Sr2AuPb2 (C2/m) by r2SCAN → net moment per formula unit 0.00 μB
ReAlSi (I4mm) by r2SCAN+rVV10 → net moment 0.00 μB/formula unit
Co8Ag (I4/mmm) by mBEEF (remark: another spin order may be lower) → net magnetic moment 14.15 μB/formula unit
Sc2FeCo2 (Immm) by r2SCAN → magnetic moment per formula unit 0.00 μB
Cs2Cu2Cl3I3 (Cm) by AM05+U (remark: another spin order may be lower) → total magnetic moment per formula unit 1.62 μB
RuSi2O6 (P42/mnm) by r2SCAN → magnetic moment 0.00 μB/formula unit
PdNi (Pm-3m) by optB88-vdW → net moment per formula unit 0.00 μB
SmNbB4 (Cmmm) by r2SCAN (remark: 4f moments left out) → net magnetic moment per formula unit 0.00 μB
FeTaTe3 (P21/m) by r2SCAN+rVV10 → total spin moment 0.00 μB per formula unit
CrFeSeTe (P3m1) by LDA (remark: another spin order may be lower) → total magnetic moment 3.99 μB/formula unit
FeCoNi2 (F-43m) by optB88-vdW → net magnetic moment 5.46 μB per formula unit
Li4PdCdGe2 (P-4m2) by r2SCAN → total spin moment 0.00 μB per formula unit